DFT results

With r²SCAN+rVV10, we obtain for Na2LaPuSe4 in P2/m a Se 4p electron count per atom (filled states) of 4.8 and a DOS-weighted average of E − E<sub>VBM</sub> over occupied Se 4p states of -2.19 eV.
Calculations on Mo<sub>4</sub>Na<sub>2</sub>O<sub>13</sub> in P-1 with r²SCAN yield a m*<sub>DOS</sub> (electrons) of 4.9 mₑ, a N<sub>c</sub> at room temperature of 2.7e+20 cm^-3, an energy separation to the next conduction band of 0.35 eV, a hole eff. mass of 2.8 mₑ, a hole density-of-states effective mass of 5.6 mₑ and an effective density of states at the valence band edge at room temperature of 3.3e+20 cm^-3.
Calculations on zircon VGdO<sub>4</sub> with r²SCAN yield a phonon cut-off frequency ν<sub>max</sub> of 958 1/cm, a zone-center wavenumber ν<sub>LO</sub> of the highest longitudinal mode of 949 1/cm, a phonon band center of 379 1/cm, a Debye temperature θ<sub>D</sub> from the average phonon frequency of 726 K, a largest phonon band gap of 265 1/cm and a ZPE of 70.4 meV/atom.
Calculations on AlRu<sub>2</sub>Ge in Fm-3m with r²SCAN yield a V/N of 13.3 Å^3/atom.
With r²SCAN, we obtain for Al<sub>5</sub>RhZr in P4/mmm a B<sub>0</sub> of 123 GPa.
With PET-MAD-S 1.6 (machine-learned potential), we obtain for HfCu<sub>2</sub>Rb<sub>2</sub>S<sub>4</sub> in C222 (+3% uniaxial deformation along [001]) (remark: without LO-TO splitting) a highest Γ-point phonon frequency of 386 1/cm.
Calculations on RuCa<sub>3</sub> in R-3c with r²SCAN yield a net magnetic moment μ of 0.10 μB per atom.
With r²SCAN, we obtain for InTiY<sub>2</sub>N in P4/mmm an electric field gradient V<sub>zz</sub> at In of -5.11 ×10²¹ V/m², an asymmetry parameter η of the In EFG tensor of 0.00, an In quadrupolar coupling constant C<sub>Q</sub> (absolute value) of 95.4 MHz, a highest pure quadrupole resonance frequency of indium of 15.9 MHz, an electric field gradient V<sub>zz</sub> at N of -2.37 ×10²¹ V/m² and an asymmetry parameter η of the N EFG tensor of 0.00.
Calculations on P63mc CdBr2(0001) [4H polytype] on I4/mcm TlInSe2(110), fit 2 with r²SCAN+rVV10 yield an interface separation energy of 0.183 J m-2, a minimum distance across the interface d<sub>min</sub> of 3.65 angstrom and an interfacial dipole shift of -0.0685 eV.
With r²SCAN, we obtain for the (10-11) surface of Sc<sub>2</sub>NaS<sub>3</sub> in P6<sub>3</sub>/mmc an E<sub>surf</sub> of 0.77 J m-2.
With r²SCAN, we obtain for the 193Ir Mössbauer spectrum of LaRhIrSnP in P4/nmm a δ(Ir) relative to metallic Ir of -0.82 mm/s.
Calculations on GaMoB in P-6m2 with r²SCAN yield a net magnetic moment μ of 0.00 μB per atom.
With r²SCAN, we obtain for Sc<sub>4</sub>Y<sub>2</sub>S<sub>9</sub> in P-3c1 a C<sub>11</sub> of 126 GPa, a C<sub>12</sub> of 67.5 GPa, a C<sub>13</sub> of 58.7 GPa, a C<sub>33</sub> of 122 GPa, a C<sub>44</sub> of 40.3 GPa and a C<sub>14</sub> of -3.7 GPa.
With HSE06, we obtain for Al6N2P3As in P3m1 a lowest optical phonon frequency at Γ (imaginary shown as negative) of 53.80 1/cm.
Calculations on LiCm(CO<sub>3</sub>)<sub>2</sub> in C2/c with r²SCAN yield a V/N of 10.8 Å^3/atom.
With r²SCAN, we obtain for a dilute Mg impurity in ThSi2-type YSi<sub>2</sub> (remark: it replaces Si) a solution enthalpy at the solid solubility limit of 0.55 eV, a volume difference relative to the pure host of 8.1 Å³ per solute atom and a strongest solute–vacancy binding energy among neighboring sites of 0.21 eV.
With r²SCAN, we obtain for SrCuTe<sub>2</sub>O<sub>6</sub> in C2/c a C<sub>46</sub> of 8.1 GPa.
With HSE06, we obtain for Mo<sub>3</sub>Nb in P4/mmm a V/N of 15.9 Å^3/atom.
Calculations on NaCuSe2 in Pnnm with perturbation theory (r²SCAN) yield an electronic dielectric constant supplied to AMSET of 11.5.
Calculations on the Cl 2p core level of Pb5As3O9Cl in P63/m (reference: BiOCl, in space group 129) with r²SCAN yield a binding energy with respect to the top of the valence band of 196.03 eV, a core-level ΔE<sub>b</sub> of 0.53 eV, a core-level shift excluding final-state screening of 0.46 eV and a final-state contribution to the CLS of 0.07 eV.
Calculations on a niobium substitutional on molybdenum (Nb<sub>Mo</sub>) in Mo<sub>3</sub>Sc<sub>2</sub>O<sub>12</sub> in Pbcn (Wyckoff position 8d at (0.14, 0.4, 0.38)) with r²SCAN with HSE06 band edges yield a zero-phonon transition energy for electron capture by the q = 0 defect of 3.88 eV.
With r²SCAN+U, we obtain for the (10-10) surface of Ca2VO3 in P-3m1 (ending in CaO over VO) an E<sub>surf</sub> of 1.89 J m-2.
Calculations on I4/mmm Ba2ZnN2(001) on Pm-3m BaSnO3(100), fit 2 with r²SCAN+rVV10 yield an interface separation energy of 2.75 J m-2, a minimum distance across the interface d<sub>min</sub> of 2.11 angstrom and an interfacial dipole shift of -2.75 eV.
Calculations on Rh<sub>4</sub>MnTi<sub>5</sub> in P4/mmm with r²SCAN yield a C<sub>11</sub> of 328 GPa, a C<sub>12</sub> of 105 GPa, a C<sub>13</sub> of 143 GPa, a C<sub>33</sub> of 317 GPa, a C<sub>44</sub> of 60.2 GPa and a C<sub>66</sub> of 61.1 GPa.
With r²SCAN, we obtain for Tb3Ni7B2 in P63/mmc a formation energy per atom of -0.51 eV per atom.
Calculations on InCuSn<sub>2</sub> in P4/mmm with LDA yield a formation energy per atom of 0.22 eV per atom.
Calculations on SrCoP<sub>2</sub>O<sub>8</sub> in C2/m with r²SCAN+U shifted to the HSE06 gap yield a calculated energy difference ΔE (absorption onset minus band gap) of 0.28 eV, a threshold energy for direct absorption of 10 per micrometer of 2.44 eV, an α<sub>dir</sub>(589 nm) of 0.00 per μm and an ideal solar cell efficiency η (thickness L = 0.5 μm, direct absorption) of 13.9 %.
Calculations on Sc3CoSn in P63/mmc with r²SCAN yield an interband part of Im ε(ω) at a photon energy of 0.5 eV of 46, an interband part of Im ε(ω) at a photon energy of 0.75 eV of 31, an interband part of Im ε(ω) at a photon energy of 1 eV of 27, an interband part of Im ε(ω) at a photon energy of 1.25 eV of 20, an interband part of Im ε(ω) at a photon energy of 1.5 eV of 21 and an interband part of Im ε(ω) at a photon energy of 2 eV of 22.
Calculations on ReVMo<sub>2</sub>Te<sub>8</sub> in Imm2 ((010) plane strained biaxially by +2%, remaining dimensions unchanged) with r²SCAN+rVV10 yield a strain energy of 9.549 meV/atom and a ⟨σ<sub>∥</sub>⟩ (tension positive) of 2.925 GPa.
With r²SCAN, we obtain for TaYO<sub>4</sub> in P2<sub>1</sub>/c a hole effective mass along the b axis of 2.0 mₑ, an effective hole mass along a direction 2° from the a axis of 4.7 mₑ and an effective mass of holes at 2° to the ab-plane normal of 8.8 mₑ.
With r²SCAN + SOC, we obtain for p-type transport in Mg<sub>7</sub>Sr<sub>6</sub>H<sub>26</sub> in C2/m a Seebeck coefficient α for a doping density of 1e+18/cm³ at room temperature of 640 μV/K, a Seebeck coefficient α for a doping density of 1e+19/cm³ at room temperature of 441 μV/K, a Seebeck coefficient α for a doping density of 1e+20/cm³ at room temperature of 244 μV/K and a Seebeck coefficient α for a doping density of 1e+21/cm³ at room temperature of 51 μV/K.
Calculations on Be<sub>3</sub>Rh<sub>4</sub>Co<sub>5</sub> in P4/mmm with r²SCAN yield a formation energy per atom of -0.32 eV per atom.